Calculated properties

Formula & Symmetry & Case & Functional & Remark & Result \\
\hline
tetragonal WGe2 & I4/mmm, No. 139 & - & r2SCAN & - & dimensionless electron–phonon coupling (EPC) strength λ 0.20; relative contribution of the three lowest phonon branches to λ 59 %; superconducting Tc 0.00 K; Tc^aniso 0.00 K; electronic heat capacity coefficient renormalised by electron-phonon coupling 1.5 mJ/(K² mol of formula units); electronic density of states N(EF) for both spin directions 0.17 per eV per atom \\
monoclinic TlGdW2O8 & C2/c, No. 15 & - & r²SCAN shifted to the HSE06 gap & - & direct optical absorption onset E_onset at 1 μm⁻¹ 4.53 eV; calculated optical absorption onset relative to Eg 0.19 eV; direct optical absorption onset E_onset at 10 μm⁻¹ 4.74 eV; direct-transition absorption coefficient α(589 nm) 0.00 per μm; ideal solar cell efficiency for a 0.5 μm thick absorber with direct absorption only 0.0 % \\
Cr4Mn2Al3C3 & C2/c & - & r2SCAN & - & electric field gradient Vzz at Mn 1.05 ×10²¹ V/m²; η of the EFG at Mn 0.69; absolute value of the nuclear quadrupole coupling constant of manganese 8.41 MHz; highest pure quadrupole resonance frequency of manganese 2.34 MHz \\
monoclinic La8P4SeS2 & C2/m, No. 12 & - & HSE06 & - & heat of formation -1.93 eV/atom \\
tetragonal Tl2CdSiTe4 & I-42m, No. 121 & element: Tl & r²SCAN+rVV10, harmonic & - & RMS displacement of Tl along one axis at 298 K (r2SCAN) 0.207 angstrom \\
monoclinic Cs2Sc2UTe6 & C2/m, No. 12 & - & r²SCAN+rVV10 & - & separation of the two highest valence bands in the VBM spin channel 0.20 eV \\
hexagonal MnCu6Al & P-6m2, No. 187 & - & r2SCAN & - & shear modulus 50.3 GPa; Young's modulus 135 GPa; Poisson's ratio 0.34; density 7.88 g cm⁻³; inverse volume compressibility 145 GPa; universal anisotropy index A^U 0.61 \\
rhombohedral CsTlSc2Br8 & R-3, No. 148 & - & r²SCAN+rVV10 & - & NN Sc–Br separation 2.48 angstrom; NN Tl–Br separation 3.29 angstrom; NN Cs–Br separation 3.77 angstrom \\
Co2Ge & P4/nmm & neutral B interstitial, 24-atom cell & PBEsol & - & largest host-atom relaxation distance 1.056 angstrom \\
monoclinic Ba7B4S13 & C2/c, No. 15 & - & r²SCAN+rVV10 shifted to the HSE06 gap & - & refractive index in the long-wavelength limit 2.15; electronic dielectric constant 4.64; refractive index at 589 nm 2.24; Δn (long-wavelength limit) 0.060; 589 nm birefringence 0.065; constringence 18 \\
AlScIn2N4 & P2/m & - & r2SCAN & - & density 6.564 g cm⁻³; mean nearest-neighbor separation 2.192 angstrom; unit cell dimension a 5.489 angstrom; unit-cell edge length b 3.180 angstrom; c-axis lattice parameter 5.495 angstrom; lattice parameter β (conventional cell) 109.4 deg \\
tetragonal BaLa2MnSe5 & I4/mcm, No. 140 & - & r²SCAN+rVV10 & - & electron band mass 0.55 m_e \\
hexagonal HfZrSi & P63/mmc, No. 194 & - & PBEsol & - & volume 18.1 A^3/atom \\
tetragonal ordered MnIn0.5Al0.5 & P4/mmm, No. 123 & - & PET-OMat-S (machine-learned potential) & - & lowest ω_opt(Γ) (< 0 if imaginary) 112.4 1/cm \\
triclinic ordered Hf0.875Ti0.125O2 & P1, No. 1 & vacancy on the O sublattice (V_O), site 1a at 0.36 0.12 0.3 & r²SCAN with HSE06 band edges & further charges may be stable & emission FWHM at 300 K for hole capture in charge state +1 0.67 eV \\
cubic Rh7IrAl8 & Pm-3m, No. 221 & - & r2SCAN & - & magnetic moment 0.00 μB/atom \\
rhombohedral LuAuTe2 & R-3m, No. 166 & - & PBEsol & - & direction-averaged hole mass mh (harmonic mean) 0.260 m_e; shear modulus (VRH average) 7.26 GPa; Young's modulus (Voigt–Reuss–Hill average) 20.54 GPa; elastic stiffness c11 40.69 GPa; elastic stiffness c12 21.85 GPa \\
rock-salt TmS & - & - & r2SCAN & - & absorptive part of the interband relative permittivity at 0.5 eV 5.8; absorptive part of the interband relative permittivity at 0.75 eV 2.5; absorptive part of the interband relative permittivity at 1 eV 1.7; absorptive part of the interband relative permittivity at 1.25 eV 1.6; absorptive part of the interband relative permittivity at 1.5 eV 1.4; absorptive part of the interband relative permittivity at 2 eV 1.2 \\
monoclinic CaAgBiS3 & P21/m, No. 11 & - & r2SCAN & - & bulk modulus K 48 GPa \\
Pb2ZrTiO8 & P2/c & - & r²SCAN+rVV10 & - & shear modulus 62 GPa; Young's modulus 164 GPa \\
Mg4AuZn3 & R-3m & Ag substituting for Au, 1 in 4 & r²SCAN+SOC & - & D(E) averaged from about 0.4 eV below to about 0.4 eV above EF 0.283 states/eV per atom \\
monoclinic Sc3PtGa3 & C2/m, No. 12 & - & r2SCAN & - & ⟨V_Bader⟩(Sc) 12.2 Å3; ⟨V_Bader⟩(Pt) 26.6 Å3; ⟨V_Bader⟩(Ga) 23.3 Å3 \\
tetragonal LiZn2GaSe4 & I-42m, No. 121 & - & r2SCAN & - & volume 22.9 A^3/atom \\
rhombohedral InAl4SbAs4 & R3m, No. 160 & - & LDA & - & volume 24.5 A^3/atom \\